DFT results

Within r2SCAN meta-GGA, CaLa₅Y₄ (P4/mmm, No. 123) (remark: metallic, and in good metals electrons carry most of the heat) is found to have a B/G ratio of 1.49, a longitudinal sound velocity v_L of 3.33 km/s, a transverse acoustic velocity of 1.98 km/s, a mean sound velocity v_m of 2.19 km/s, a θ_Debye of 196 K and a minimal lattice thermal conductivity (k_min) of 0.36 W/mK.
Within HSE12, AuAgZnIn (F-43m) is found to have an elastic stiffness constant C44 of 36.54 GPa and a Poisson's ratio (Hill) of 0.430.